ZnIn5 (space group P-6m2) / r2SCAN meta-GGA / formation enthalpy: 0.07 eV per atom
BaAgAl2 (space group R-3m) / GGA-PBEsol / C13: 18.35 GPa / C33: 70.07 GPa / C44: 19.18 GPa / ħω_p (directional average): 4.455 eV / ρ0λ averaged over transport directions: 14.14 10⁻¹⁶ Ω m² / bulk resistivity × MFP, basal plane: 12.30 10⁻¹⁶ Ω m²
Ti₂AlN(0001) [P6₃/mmc]/CaZn₂P₂(0001) [P-3m1] interface / r2SCAN+rVV10 / shortest distance across the interface: 2.52 Å / interfacial dipole: 0.99 eV
MgAg₄Zn₃ (space group Pmm2, #25) / r2SCAN meta-GGA / hyperbolic bandwidth: 0.00 eV / average interband ε₂ between 800 and 2500 nm: 21
Dy2AlGe2 (space group P4/mbm) / r2SCAN meta-GGA / Ge quadrupolar coupling constant CQ (absolute value): 50.7 MHz / highest ν_NQR(Ge): 8.33 MHz
LiSr₂AuO₄ (space group P4/mmm, #123), -2% biaxial strain in the (001) plane / HSE06 hybrid DFT / (001) out-of-plane strain: 0.795 %
barium thioaluminate (BaAl₂S₄) (space group Cccm, #66) / r2SCAN+rVV10 and r2SCAN / Fröhlich polaron constant α of conduction electrons: 1.94 / polaron binding energy for electrons: 66 meV / e⁻ polaron eff. mass: 1.0 m₀ / αh: 2.76 / Eb (hole polaron): 95 meV
K₂MnCl₄Br₂ (space group I4/mmm, #139), +1.2% uniaxial strain along [001] / PBEsol+DMFT / highest long-lived on-site d-electron moment in the paramagnetic (PM) phase: 3.258 μB / largest instantaneous d-shell magnetic moment: 3.470 μB